| compound | space group | case | functional | remark | result | observed |
|---|---|---|---|---|---|---|
| 1T-TiS2 | P-3m1 | - | r²SCAN+rVV10 | - | enthalpy of formation -1.51 eV per atom | formation enthalpy = -407.1 kJ/mol (298 K) |
| As2Se3(010) (P2_1/c) with a MgO(100) (Fm-3m) overlayer | - | - | r²SCAN+rVV10 | - | W_sep 0.382 J m⁻²; shortest nearest-neighbor distance across the interface 2.89 angstrom; interface dipole barrier -0.153 eV | - |
| TaFeNiAl | F-43m | - | r2SCAN | - | density of electronic states g(E) within roughly 0.2 eV on either side of the Fermi level 0.228 states/eV per atom; avg. Fermi velocity v_F 2.997 10⁵ m/s; spin polarization ratio near the Fermi energy 69.63 %; largest local spin magnetic moment μ_spin 1.419 μB | - |
| WMoSe4 | P-6m2 | W vacancy | HSE06 | further charges may be stable | (0/-) level relative to the valence band maximum 0.59 eV; (0/-) level's depth below the conduction band minimum 0.83 eV; (-/2-) level relative to the valence band maximum 1.22 eV; (-/2-) level's depth below the conduction band minimum 0.20 eV | - |